Calculated properties

GaAs, N on the As site next to In on the Ga site / HSE06 (remark: shallow levels aren't counted) / lowest-energy charge state throughout the bandgap: 0 e